## barium scandium protactinium oxide (Ba₂ScPaO₆) (Fm3̄m)
r2SCAN results
atomic volume: 15.7 Å^3/atom